First-principles data

Formula & Symmetry & Method & Result \\
\hline
GeAsTe$_{3}$ & #162 & r2SCAN+rVV10 & calculated monolayer energy gap 1.03 eV; calculated minimum direct band gap of the monolayer 1.30 eV; calculated monolayer band gap with spin-orbit coupling 0.94 eV \\
BeSnF$_{4}$ & #11 & HSE06 & calculated monolayer energy gap 5.84 eV \\
SrBi$_{2}$Se$_{4}$ & #166 & HSE06 & calculated monolayer energy gap 1.80 eV \\
SiAs & R-3m & r2SCAN+rVV10 & calculated monolayer energy gap 2.16 eV; calculated minimum direct band gap of the monolayer 2.72 eV \\
Ba(SCN)Cl·H$_{2}$O & #62 & HSE06 & calculated monolayer energy gap 5.52 eV \\
SrPb$_{2}$As$_{2}$ & #166 & HSE06 & calculated monolayer energy gap 1.23 eV \\
Ni2PtS6 & C2/m & HSE06 & calculated monolayer energy gap 1.40 eV \\
CaFe$_{2}$Cl$_{6}$ & #12 & HSE06 & calculated monolayer energy gap 3.42 eV \\
Ti$_{2}$PTe$_{2}$ & #166 & r2SCAN+rVV10 & calculated monolayer energy gap 0.00 eV \\
MnGe2I6 & P-31m & HSE06 & calculated monolayer energy gap 3.16 eV \\
MgI$_{2}$ & #164 & HSE06 & calculated monolayer energy gap 4.62 eV \\
MnVSe$_{4}$ & #12 & r2SCAN+rVV10 & calculated monolayer energy gap 0.00 eV \\
LaBi$_{3}$O$_{4}$Br$_{4}$ & #38 & HSE06 & calculated monolayer energy gap 3.51 eV \\
Hf(SO4)2·4H2O & Fddd & HSE06 & calculated monolayer energy gap 6.43 eV \\
Bi$_{3}$SeCl$_{7}$ & #156 & HSE06 & calculated monolayer energy gap 3.29 eV \\
CoIrCl$_{6}$ & #1 & r2SCAN+U+rVV10 & calculated monolayer energy gap 0.14 eV; calculated monolayer minimum same-spin direct bandgap 0.18 eV \\